We ran r2SCAN with HSE06 band edges on a Hg_Cu center in Cu2HgO4 (space group I41/a) and found that its unpaired electron number in the q = +1 state is 0.00 and its unpaired electron number in the q = 0 state is 1.
When Mo on La's site in La2MoO6 (space group I41/acd) is calculated with r2SCAN with HSE06 band edges, the unpaired electron number in the q = +3 state is 0.00, the unpaired electron number in the q = +2 state is 1 and the unpaired electron number in the q = 0 state is 1.